Simulation summary

YF3 (space group P63/mmc) was studied in r²SCAN (remark: has imaginary modes), where its lowest phonon frequency ω_min (imaginary shown as negative) equals -142 1/cm, its ω_max equals 511 1/cm and its highest LO phonon frequency at Γ equals 509 1/cm. Within r²SCAN+U, rhombohedral Fe3Sb4O6F6 (space group R3m) (remark: has imaginary modes) is found to have a lowest phonon frequency ω_min (imaginary shown as negative) of -448 1/cm, an ω_max of 773 1/cm and a highest LO phonon frequency at Γ of 773 1/cm. Within r²SCAN+U, monoclinic Ca2NbMoO6 (space group C2/m) (remark: has imaginary modes) is found to have a lowest phonon frequency ω_min (imaginary shown as negative) of -121 1/cm and an ω_max of 804 1/cm. orthorhombic BaMn2PN (space group Cmcm) was studied in r²SCAN (remark: has imaginary modes), where its lowest phonon frequency ω_min (imaginary shown as negative) equals -24 1/cm, its ω_max equals 503 1/cm and its highest LO phonon frequency at Γ equals 503 1/cm. trigonal BaTiV2O8 (space group P-3m1) was studied in r²SCAN (remark: has imaginary modes), where its lowest phonon frequency ω_min (imaginary shown as negative) equals -35 1/cm and its ω_max equals 1018 1/cm. Within r²SCAN, tetragonal K2CuCl4·2H2O (space group P42/mnm) (remark: has imaginary modes) is found to have a lowest phonon frequency ω_min (imaginary shown as negative) of -52 1/cm, an ω_max of 3441 1/cm and a highest LO phonon frequency at Γ of 3441 1/cm.